Simulation summary

Sr2Rh2Al in C2/c was studied in r2SCAN, where its mass density equals 5.86 g cm⁻³, its energy above the convex hull of competing phases equals 50 meV atom⁻¹, its E$_{coh}$ equals 4.15 eV atom⁻¹ and its total density of states (TDOS) at E$_{F}$ equals 0.39 per eV per atom.

ZrTaC2 in R-3m was studied in r2SCAN, where its mass density equals 10.26 g cm⁻³, its energy above the convex hull of competing phases equals -18 meV atom⁻¹, its E$_{coh}$ equals 8.12 eV atom⁻¹ and its total density of states (TDOS) at E$_{F}$ equals 0.27 per eV per atom.

YFeInO4 in Cm was studied in r2SCAN+U, where its mass density equals 5.57 g cm⁻³ and its energy above the convex hull of competing phases equals 71 meV atom⁻¹.

Within rev-vdW-DF2, monoclinic BaH$_{2}$S$_{4}$ in No. 4 is found to have a mass density of 3.13 g cm⁻³.

Mo2Te3Se in P3m1 was studied in r2SCAN+rVV10, where its mass density equals 7.44 g cm⁻³, its energy above the convex hull of competing phases equals 21 meV atom⁻¹ and its E$_{coh}$ equals 4.10 eV atom⁻¹.

Within r2SCAN, rhombohedral zinc cobaltite in No. 160 is found to have a mass density of 6.12 g cm⁻³, an energy above the convex hull of competing phases of 108 meV atom⁻¹ and an E$_{coh}$ of 4.58 eV atom⁻¹.

Within r2SCAN+rVV10, amorphous Sb36Ge34Te30 (remark: a learned potential made the glass) is found to have a ρ of 5.794 g cm⁻³, a tensile modulus of 35.042 GPa, a mean number of nearest neighbours of 3.150, a mean bond distance of 2.738 angstrom and a formation energy of 0.098 eV atom⁻¹.

orthorhombic palladium silicide (PdSi$_{2}$) in No. 58 was studied in r2SCAN, where its mass density equals 5.678 g cm⁻³, its ⟨d$_{NN}$⟩ equals 2.398 angstrom, its a equals 5.757 angstrom, its unit cell dimension b equals 5.963 angstrom, its c equals 2.770 angstrom and its shortest Pd nearest-neighbor distance equals 2.471 angstrom.